Calculated properties

GGA-PBEsol gives a slab cut parallel to the (11-20) plane of Al1 Ba1 H1 Sn1 (approximately 11 Å thick, indexed in the unit cell of the ordered structure) a lattice constant a of 5.166 angstrom, a b-axis lattice constant of 7.917 angstrom and a vertical distance between the top and bottom atoms of 11.42 angstrom. r²SCAN gives BaHfWO6 [P-1] a mass density of 7.32 g/cm3, an E_hull (compound itself excluded from the hull) of 68 meV atom⁻¹ and an energy of cohesion of 6.83 eV/atom.